DFT results

We ran r²SCAN on BaSiN₂ (Cmce) and found that its unit-cell volume is 487.7 Å³ and its number of atoms in the cell is 32.
We ran HSE06 on Ta₂Al₃Pb (Fmmm) and found that its unit-cell volume (24 atoms) is 531.0 Å³.
We ran LDA on InAl₃P₄ (R3m) and found that its unit-cell volume (hexagonal axes) is 507.2 Å³ and its number of formula units Z is 3.
We ran LDA on Ti₂GaO (R3m) and found that its unit-cell volume (hexagonal axes, 12 atoms) is 146.1 Å³.